compound  symmetry  theory  result
Cd6S4SeTe  Cm, no. 8  PET-OMat-S (machine-learned potential)  cell volume V (Z = 2) 679.7 Å³
As2MoTi  P2_1/m, no. 11  r²SCAN  cell volume V 134.1 Å³; number of formula units Z 2; volume per atom 16.76 Å³
MoSe2Te2V  P3m1, no. 156  DFT-LDA  cell volume V 130.5 Å³; number of atoms in the cell 6
Be2ClP  I-42d, no. 122  r²SCAN  cell volume V (16 atoms) 257.6 Å³
BAlN2  Pmc21  GGA-PBEsol  cell volume V 64.36 Å³; number of formula units Z 2; volume per atom 8.045 Å³
Ba2Mg3Zn  R-3m, no. 166  mBEEF  cell volume V (hexagonal axes) 573.7 Å³; number of formula units Z 3
Cu3AsTe4  P-43m  r²SCAN  cell volume V 211.9 Å³; number of formula units Z 1
ordered GaAs0.4Sb0.6  R3m, no. 160  r²SCAN  cell volume V (hexagonal axes, 30 atoms) 792.5 Å³
PbSc2Zn5  Amm2, no. 38  r²SCAN  cell volume V (Z = 2) 289.4 Å³
Fr2O3Pu  Cmc2_1, no. 36  r2SCAN+rVV10  cell volume V 583.0 Å³; number of formula units Z 4; volume per atom 24.29 Å³
Ce2N3Na  Immm, no. 71  r²SCAN  cell volume V (12 atoms) 187.2 Å³
α-tin  Fd-3m, no. 227  WC  cell volume V 283.8 Å³; number of atoms in the cell 8
Fe3Re7  P2_1, no. 4  r²SCAN  cell volume V (20 atoms) 274.8 Å³
AsO4W  Amm2, no. 38  HSE  cell volume V 187.0 Å³; number of atoms in the cell 12
AlCOSc  R-3m, no. 166  SevenNet-l3i5+D3(BJ) (machine-learned potential)  cell volume V (hexagonal axes, 24 atoms) 276.8 Å³; volume per atom 11.53 Å³
Ga2HfPd  P4/mmm, no. 123  SevenNet-0 (machine-learned potential)  cell volume V 67.11 Å³; number of formula units Z 1